Formula	Space group	Functional	Remark	Result
WCo₂	Cmcm	PBEsol	-	conventional cell volume 141.3 Å³; number of formula units Z 4
InCu	P4/nmm	r²SCAN	-	unit cell volume (Z = 2) 71.61 Å³
BeCdGe₂P₄	I4̄	HSE06	-	volume of the unit cell (Z = 2) 317.8 Å³
PdGaSn	F4̄3m	r²SCAN	-	unit cell volume (12 atoms) 239.7 Å³
K₄CrPtF₁₂	R3̄m	PBE	-	unit cell volume (hexagonal axes, 54 atoms) 911.7 Å³
zinc-blende GaAs	-	PBEsol	-	volume of the unit cell 181.4 Å³; number of formula units Z 4
TiCuAl	Imma	EAM (force field)	-	cell volume 182.5 Å³; number of formula units Z 4
NaSrGaF₆	P312	PBEsol	-	unit-cell volume 131.0 Å³; number of atoms in the cell 9
AgInSe₂	P4₂/m	PBEsol	doubtful: it relaxed to a cell whose proportions differ from the given one's by over 8%	unit cell volume 254.8 Å³; number of formula units Z 2
Ba3PtGa2	C2/c	r²SCAN	-	unit cell volume 799.0 Å³; number of formula units Z 4
Sc₂InS	P6₃/mmc	SG4	-	unit cell volume (8 atoms) 162.4 Å³
Sn₇Sb	I4̄2m	LDA	-	cell volume V 421.1 Å³; number of formula units Z 2
Cs₂MnH₆	Fm3̄m	PBE	-	volume of the conventional unit cell (Z = 4) 762.7 Å³
Rb₂ZnTiS₄	Fddd	r2SCAN+rVV10	-	unit-cell volume 1773 Å³; number of atoms in the cell 64
Hg₂ZnSeTe₂	P3m1	PBEsol	-	cell volume (Z = 1) 182.8 Å³
Na₂LiTlCl₆	Fm3̄m	r²SCAN	-	cell volume 1038 Å³; number of formula units Z 4; volume per atom 25.95 Å³
cubic perovskite SrTiO₃	-	revPBE	-	unit cell volume 62.21 Å³; number of formula units Z 1
(HF)3(NF3)	P21	r2SCAN+rVV10	-	unit cell volume (Z = 2) 215.4 Å³
CsLuO₂	P2₁/m	r2SCAN+rVV10	-	volume of the unit cell 627.5 Å³; number of formula units Z 8
Pt2CuAl	I4/mmm	r²SCAN	-	conventional cell volume 110.0 Å³; number of atoms in the cell 8; volume per atom 13.76 Å³
HBO₂	Pna2₁	r2SCAN+rVV10	-	cell volume V (Z = 4) 106.7 Å³
PbMo₆S₈ Chevrel phase	-	r²SCAN	-	volume of the conventional unit cell (hexagonal axes, Z = 3) 864.0 Å³
RuRh₂Pt	I4/mmm	PBEsol	-	unit-cell volume 110.5 Å³; number of formula units Z 2
ordered PbSe₀.₅Te₀.₅	Pmm2	PET-OMat-S (machine-learned potential)	-	unit cell volume (4 atoms) 133.0 Å³
LaZn4	Cmcm	r²SCAN	-	unit cell volume (Z = 4) 386.7 Å³; volume per atom 19.34 Å³
HgFeAl4Se8	F-43m	PBEsol	-	volume of the unit cell 1218 Å³; number of formula units Z 4
Fe₆PbSi	P4/mmm	AM05	-	volume of the conventional unit cell 96.76 Å³; number of atoms in the cell 8
Ti₅AuZn₄	Pmmm	r²SCAN	-	cell volume 156.8 Å³; number of atoms in the cell 10
Bi₂PCl	P3m1	rev-vdW-DF2	-	cell volume 337.4 Å³; number of atoms in the cell 12
pyrite IrO₂	-	r²SCAN	-	cell volume V 117.8 Å³; number of atoms in the cell 12
GaGe₂Sb	I4̄2d	HSE06	-	unit cell volume (16 atoms) 418.4 Å³
Y₆Ag₄AlGa	C2/m	PET-OMAD-S (machine-learned potential)	-	volume of the conventional unit cell 548.8 Å³; number of formula units Z 2